Computed values

Within HSE06, on the structure from r2SCAN+U, of the electrons alone, at long wavelengths, Li1 Mo2 O4 (Imma) is found to have a HSE06 refractive index of 2.463 and a birefringence Δn calculated with HSE06 of 0.170.